DFT results

BaInSe2 (P21/c); r2SCAN+rVV10; N(E_F) 0.12 per eV per atom
I-42d AgInS2(110) on I-42d ZnSnP2(110); r2SCAN+rVV10 with dielectric-dependent hybrid r2SCAN band edges (remark: not checked against measurements); barrier height for holes going from AgInS2 to ZnSnP2 -0.66 eV; barrier height for electrons going from ZnSnP2 to AgInS2 -0.68 eV
tetragonal Li2Ti2Pt2AlGa (P4mm); LAK; D(E) averaged from about 0.4 eV below to about 0.4 eV above E_F 0.428 states/eV per atom
tetragonal La2RhGa8 (P4/mmm); r²SCAN; ratio of absorption cross-section to particle volume for a small sphere suspended in water at wavelengths of 400 to 700 nm 15 μm²/μm³; ratio of absorption cross-section to particle volume for a small sphere suspended in water at wavelengths of 700 to 1350 nm 3.8 μm²/μm³